First-principles data

a hydrogen-like model (on r2SCAN+rVV10's band mass) predicts that the beryllium interstitial (Be(i)) in ordered CdTe0.875Se0.125 in F-43m, #216 (remark: a hydrogen-like estimate) has a defect's deepest level, from the nearer band edge of 0.06 eV.
r2SCAN+rVV10, against HSE06's band edges gives phosphorus substituting for sulfur (P(S)) in HgZn2Be2S5 in P2/c, #13 a defect's deepest level, from the nearer band edge of 1.21 eV, a defect's donor level, below the conduction-band bottom of 1.88 eV, a defect's acceptor level, above the valence-band top of 1.21 eV, a defect's classical barrier to capture of 0.85 eV and a peak energy of the acceptor's emission of 1.30 eV.
a hydrogen-like model (on r2SCAN+rVV10's band mass) gives the hydrogen interstitial (H(i)) in Ag2HgSnSeS3 in Cm, #8 (remark: a hydrogen-like estimate) a defect's deepest level, from the nearer band edge of 0.01 eV and a defect's donor level, below the conduction-band bottom of 0.01 eV.
r2SCAN, against HSE06's band edges predicts that interstitial Cu in SnNbO4 in Cm has a defect's deepest level, from the nearer band edge of 0.91 eV.